formula, space group, theory, remark, result, experiment
tetragonal Pd9Pt2Zn, "P4/mmm, tetragonal", r2SCAN, -, energy above the ground-state hull 13 meV per atom; atomisation energy per atom 4.27 eV per atom; D(E_F) 1.24 per eV per atom; Sommerfeld constant without mass enhancement 35.2 mJ/(mol K²); ρ 13.18 g cm⁻³; formation energy per atom including spin-orbit coupling -0.132 eV per atom, -
monoclinic Fe4NiIr5, "C2/m, monoclinic", r2SCAN, -, energy above the ground-state hull 62 meV per atom; atomisation energy per atom 6.00 eV per atom; D(E_F) 0.73 per eV per atom; Sommerfeld constant without mass enhancement 17.1 mJ/(mol K²); ρ 15.65 g cm⁻³; formation energy per atom including spin-orbit coupling -0.111 eV per atom, -
orthorhombic La4PtAu3, "Pmm2, orthorhombic", r2SCAN, -, energy above the ground-state hull 4 meV per atom; atomisation energy per atom 4.95 eV per atom; D(E_F) 0.82 per eV per atom; Sommerfeld constant without mass enhancement 15.36 mJ/(mol K²); ρ 10.28 g cm⁻³; formation energy per atom including spin-orbit coupling -1.003 eV per atom, -
a-SiN0.064 (2.399 g/cc), -, r2SCAN+rVV10, a learned potential made the glass, S_vib(300 K) 2.39 k_B per atom; zero-point vibrational energy (ZPVE) 62.5 meV per atom, -
Ca2Pd4ZnSn3, P-4m2, r2SCAN, -, energy above the ground-state hull 52 meV per atom; atomisation energy per atom 3.86 eV per atom; D(E_F) 0.45 per eV per atom; Sommerfeld constant without mass enhancement 10.7 mJ/(mol K²); ρ 7.17 g cm⁻³; formation energy per atom including spin-orbit coupling -0.669 eV per atom, -
BaSrAgCuO4, Pmmm, PBEsol+DMFT, -, Sommerfeld coefficient γ 1.392 mJ/(mol K²), -
tetragonal La2RuPd3As4, "P-4m2, tetragonal", r2SCAN, -, energy above the ground-state hull 88 meV per atom; atomisation energy per atom 4.71 eV per atom; D(E_F) 0.31 per eV per atom; Sommerfeld constant without mass enhancement 7.3 mJ/(mol K²); ρ 8.55 g cm⁻³, -
cubic TiAuGa, "F-43m, cubic", PBEsol, -, lowest ω_opt(Γ) (< 0 if imaginary) 182.9 cm⁻¹; average linear thermal expansion coefficient at 300 K 8.543 10⁻⁶/K; average Grüneisen parameter at 300 K 1.591; C_P(T = 300 K) 71.01 J/(mol K); entropy at 298.15 K 98.64 J/(mol K); signed birefringence (n_ε − n_ω) 0.000, -
D022 TiAl3, -, r2SCAN, -, energy above the ground-state hull 10 meV per atom; atomisation energy per atom 4.30 eV per atom; D(E_F) 0.39 per eV per atom; Sommerfeld constant without mass enhancement 3.72 mJ/(mol K²); ρ 3.42 g cm⁻³, density 3.36 g/cm³
orthorhombic MgZr5Ru6, "Immm, orthorhombic", r2SCAN, -, energy above the ground-state hull 0.0 meV per atom; atomisation energy per atom 6.31 eV per atom; D(E_F) 0.33 per eV per atom; Sommerfeld constant without mass enhancement 9.2 mJ/(mol K²); ρ 8.90 g cm⁻³, -
orthorhombic Zr2NbTaN4, "Pmm2, orthorhombic", PBEsol+DMFT, -, Sommerfeld coefficient γ 7.776 mJ/(mol K²), -
Rh3CuIn4, I4/mmm, r2SCAN, -, energy above the ground-state hull 77 meV per atom; atomisation energy per atom 4.08 eV per atom; D(E_F) 0.42 per eV per atom; Sommerfeld constant without mass enhancement 8.00 mJ/(mol K²); ρ 10.45 g cm⁻³, -
hexagonal CrB2, "P6_3/mmc, hexagonal", r2SCAN, -, vibrational contribution to the entropy at 50 K 0.3 J/(mol K); vibrational contribution to the entropy at 100 K 2.7 J/(mol K); vibrational contribution to the entropy at 200 K 15.0 J/(mol K); vibrational contribution to the entropy at 298 K 29.7 J/(mol K); vibrational contribution to the entropy at 600 K 68.1 J/(mol K); vibrational contribution to the entropy at 1000 K 102.6 J/(mol K), "CrB2 (hexagonal, P6/mmm): standard entropy 32.9 J/(mol K) (298 K)"
monoclinic MnZrSe4, "C2/m, monoclinic", r2SCAN+rVV10, -, constant-volume heat capacity at 50 K 51.0 J/(mol K); constant-volume heat capacity at 100 K 102.6 J/(mol K); constant-volume heat capacity at 200 K 134.4 J/(mol K); constant-volume heat capacity at 298 K 142.2 J/(mol K); constant-volume heat capacity at 600 K 147.6 J/(mol K); constant-volume heat capacity at 1000 K 148.8 J/(mol K), -
Zr3NbCu2, P4/mmm, r2SCAN, -, energy above the ground-state hull 88 meV per atom; atomisation energy per atom 5.25 eV per atom; D(E_F) 1.00 per eV per atom; Sommerfeld constant without mass enhancement 14.10 mJ/(mol K²); ρ 7.42 g cm⁻³, -
tetragonal Ni5GeB, "P4/mmm, tetragonal", r2SCAN, -, energy above the ground-state hull 41 meV per atom; atomisation energy per atom 4.98 eV per atom; D(E_F) 0.72 per eV per atom; Sommerfeld constant without mass enhancement 11.97 mJ/(mol K²); ρ 8.69 g cm⁻³, -